Ni5Be [Cmmm]; r2SCAN; largest atomic magnetic moment 0.59 Bohr magnetons; volume magnetization μ_0M 0.48 T; magnitude of the spin polarization at the Fermi level 56 %; lowest energy among non-FM spin configurations, referenced to FM 21 meV per magnetic atom
ordered Ga0.5Al0.5N [#123], -2% uniaxial strain along [001]; LDA; theoretical E_gap 1.17 eV
TeCl4F2 [#87]; r²SCAN+D4; density ρ 2.97 g/cm^3; ΔE vs. competing phases 28 meV atom⁻¹
Ca4Cu2Mn9O24 (calcium copper manganese oxide) [#8]; r2SCAN; largest atomic magnetic moment 2.50 Bohr magnetons; volume magnetization μ_0M 0.00 T; lowest energy among non-FM spin configurations, referenced to FM -28.1 meV per magnetic atom